RhNiCuAl3 in P4mm by LDA → unit cell volume 73.81 Å³, number of formula units Z 1
Sn5C2Ge3 in R3m by PBEsol → unit cell volume (hexagonal axes, 30 atoms) 696.1 Å³
orthorhombic ordered Hf0.25Ti0.75N in Pmmm by LDA → unit cell volume 77.49 Å³, number of atoms in the cell 8, volume per atom 9.687 Å³
cubic double perovskite Ba2LuBiO6 by PBEsol → unit cell volume (40 atoms) 615.6 Å³, volume per atom 15.39 Å³
Li2MgGeS4 in I-4 by PBEsol → unit cell volume 333.4 Å³, number of atoms in the cell 16
YGa3 in Pm-3m by HSE06 → unit cell volume 77.42 Å³, number of atoms in the cell 4
C6H5I2N in P212121 by CHGNet 0.3.0+D3(BJ) (machine-learned potential) → unit cell volume (Z = 4) 794.1 Å³, volume per atom 14.18 Å³
cubic ordered Cd0.5Zn0.5 in Fd-3m by LDA → unit cell volume 277.2 Å³, number of atoms in the cell 16, volume per atom 17.33 Å³
tetragonal NaAlGa in P4/nmm by r2SCAN → unit cell volume 128.7 Å³, number of atoms in the cell 6
tetragonal AgGaZn5 in P4/mmm by HSE06 → unit cell volume 118.9 Å³, number of formula units Z 1, volume per atom 16.99 Å³
tetragonal Hg2Mo2Ni3Ir in I4mm by r2SCAN → unit cell volume (Z = 2) 233.5 Å³, volume per atom 14.60 Å³
orthorhombic YNi4Ge in Cmmm by HSEsol → unit cell volume 160.1 Å³, number of formula units Z 2
SnHfSi2S8 in Pmmm by PBE → unit cell volume (12 atoms) 251.2 Å³
monoclinic Sr2Hf2Pb2Bi in Cc by PET-OMAD-S (machine-learned potential) → unit cell volume 816.8 Å³, number of formula units Z 4
orthorhombic SbB3N4 in Pmm2 by rev-vdW-DF2 → unit cell volume (Z = 1) 106.7 Å³, volume per atom 13.34 Å³
rhombohedral CsPt3PbBi2 in R-3m by r2SCAN → unit cell volume (hexagonal axes, Z = 3) 683.8 Å³, volume per atom 32.56 Å³